Calculated properties

We ran r2SCAN on La₂Co₂Al (C2/c) and found that its shear modulus μ is 18.4 GPa, its Young's modulus is 50.0 GPa, its ν is 0.36, its D_calc is 6.73 g/cm^3, its bulk modulus under hydrostatic loading is 58.8 GPa and its elastic anisotropy (universal index) is 0.65.
When NiScO(BO₃) (Pmc2₁) is calculated with r²SCAN+U, the shear modulus μ is 67.7 GPa, the Young's modulus is 178 GPa, the ν is 0.32, the D_calc is 4.17 g/cm^3, the bulk modulus under hydrostatic loading is 161 GPa and the elastic anisotropy (universal index) is 0.54.
We ran r2SCAN on Y₃GeN₂ (P6₃/mmc) and found that its shear modulus μ is 82 GPa and its Young's modulus is 202 GPa.
We ran r²SCAN+D4 on As2Se2S (C2/m) and found that its shear modulus μ is 18 GPa and its Young's modulus is 44 GPa.
We ran r2SCAN on Y₃Ga₁₁ (Immm) and found that its shear modulus μ is 31.3 GPa, its Young's modulus is 82.5 GPa, its ν is 0.32, its D_calc is 6.49 g/cm^3, its bulk modulus under hydrostatic loading is 76.4 GPa and its elastic anisotropy (universal index) is 1.1.
We ran r2SCAN on sulvanite-type Cu₃NbSe₄ and found that its shear modulus μ is 24.9 GPa, its Young's modulus is 61.4 GPa, its ν is 0.23, its D_calc is 5.48 g/cm^3, its bulk modulus under hydrostatic loading is 38.3 GPa and its elastic anisotropy (universal index) is 0.28.
We ran r2SCAN on Y₂Ga₂Al (C2/m) and found that its shear modulus μ is 53.3 GPa, its Young's modulus is 130 GPa, its ν is 0.22, its D_calc is 5.26 g/cm^3, its bulk modulus under hydrostatic loading is 77.8 GPa and its elastic anisotropy (universal index) is 0.30.
We ran r2SCAN on CuGaF₆ (R3̄) and found that its shear modulus μ is 49.8 GPa, its Young's modulus is 114 GPa, its ν is 0.14, its D_calc is 4.62 g/cm^3, its bulk modulus under hydrostatic loading is 46.9 GPa and its elastic anisotropy (universal index) is 2.3.
We ran r2SCAN on BiAlO₃ (Pcca) and found that its shear modulus μ is 53.0 GPa, its Young's modulus is 135 GPa, its ν is 0.27, its D_calc is 7.07 g/cm^3, its bulk modulus under hydrostatic loading is 93.8 GPa and its elastic anisotropy (universal index) is 0.66. Experiment gives BiAlO3 (perovskite, R3c) a density of 8.201 g/cm³ (from unit-cell volume).
When BaSn₃O₄ (P6̄2c) is calculated with r2SCAN, the shear modulus μ is 22.8 GPa, the Young's modulus is 57.5 GPa, the ν is 0.26, the D_calc is 5.93 g/cm^3, the bulk modulus under hydrostatic loading is 38.1 GPa and the elastic anisotropy (universal index) is 2.4.
When La4RhPtTe2 (P2/m) is calculated with r²SCAN+rVV10, the shear modulus μ is 24.4 GPa, the Young's modulus is 65.1 GPa, the ν is 0.33, the D_calc is 7.59 g/cm^3, the bulk modulus under hydrostatic loading is 64.6 GPa and the elastic anisotropy (universal index) is 0.35.
We ran r2SCAN on Y₆Mg₂₃S (Fm3̄m) and found that its shear modulus μ is 25.3 GPa, its Young's modulus is 64.0 GPa, its ν is 0.27, its D_calc is 2.59 g/cm^3, its bulk modulus under hydrostatic loading is 45.4 GPa and its elastic anisotropy (universal index) is 1.3.